First-principles data

HfMoS₃Te in P3m1, #156 was studied in HSE06+D3(BJ), where its volume of the conventional unit cell (Z = 1) equals 118.1 Å³ and its volume per atom equals 19.68 Å³.
W₃O₄Cl₈ in P2, #3 was studied in r2SCAN+rVV10, where its volume of the unit cell equals 329.1 Å³ and its number of atoms in the cell equals 15.
GaSe in P-6m2 was studied in r2SCAN+rVV10, where its unit cell volume equals 196.7 Å³ and its number of formula units Z equals 4.
BaCaAlO₃Cl in P4/nmm, #129 was studied in r²SCAN, where its cell volume V equals 212.0 Å³, its number of formula units Z equals 2 and its volume per atom equals 15.14 Å³.
Ta₃Mo₅ in Cmmm, #65 was studied in LDA, where its unit cell volume equals 252.8 Å³ and its number of formula units Z equals 2.
Mg₂PbZnSe₄ in Pm, #6 was studied in HSE06, where its unit cell volume equals 219.8 Å³ and its number of formula units Z equals 1.
Gd3Hf2AuBi3 in P63/mcm was studied in PBE+U, where its cell volume (18 atoms) equals 468.2 Å³ and its volume per atom equals 26.01 Å³.
Within LDA, B₅N₄Sb in I4̄, #82 is found to have a unit cell volume of 153.8 Å³, a number of atoms in the cell of 20 and a volume per atom of 7.691 Å³.
AlYGaSn in Pmmm was studied in PBEsol, where its cell volume V (4 atoms) equals 83.50 Å³.
Within r²SCAN, Pt₂Ga in Fm3̄m, #225 is found to have a cell volume V of 196.8 Å³ and a number of atoms in the cell of 12.
CSe in Pnma, #62 was studied in rVV10, where its volume of the unit cell (Z = 4) equals 204.6 Å³.
Within r²SCAN, ZrNbZn₄ in F4̄3m, #216 is found to have a unit cell volume (24 atoms) of 375.8 Å³.
HfTaAl2 in Cmmm was studied in PBEsol, where its volume of the conventional unit cell equals 137.9 Å³, its number of formula units Z equals 2 and its volume per atom equals 17.23 Å³.
HfSiS in P4/nmm, #129 was studied in PBEsol, where its volume of the unit cell (Z = 2) equals 97.44 Å³.
Within HSE06, Cd2HgZnS4 in R3m is found to have a conventional cell volume (hexagonal axes) of 581.5 Å³ and a number of formula units Z of 3.
Within CHGNet 0.3.0 (machine-learned potential), TaNb₃AsP₃ in Cm, #8 is found to have a unit cell volume of 264.4 Å³, a number of formula units Z of 2 and a volume per atom of 16.52 Å³.
Within PBE, Li₂ZrS₃ in C2/m, #12 is found to have a unit cell volume of 433.9 Å³, a number of formula units Z of 4 and a volume per atom of 18.08 Å³.
La6Ag2SiGeS14 in P3 was studied in SCAN, where its cell volume equals 554.7 Å³, its number of formula units Z equals 1 and its volume per atom equals 23.11 Å³.
MoB in P2₁/m, #11 was studied in r²SCAN, where its cell volume (12 atoms) equals 124.0 Å³ and its volume per atom equals 10.33 Å³.
Li2Ni3Si in R-3m was studied in mBEEF, where its unit cell volume (hexagonal axes, Z = 3) equals 214.7 Å³ and its volume per atom equals 11.93 Å³.
VSeSH in Pm, #6 was studied in r2SCAN+D3(BJ), where its unit cell volume (8 atoms) equals 112.5 Å³.
Within r²SCAN, Ta₅W in P4/mmm, #123 is found to have a unit-cell volume of 105.8 Å³ and a number of atoms in the cell of 6.
Within r²SCAN, Sr₃Mg₂CdZn₃Sb₆ in P31m, #157 is found to have a volume of the conventional unit cell (30 atoms) of 866.1 Å³ and a volume per atom of 28.87 Å³.
Within PBE, NaAu3Zn2 in P6/mmm is found to have a unit cell volume of 119.5 Å³, a number of formula units Z of 1 and a volume per atom of 19.91 Å³.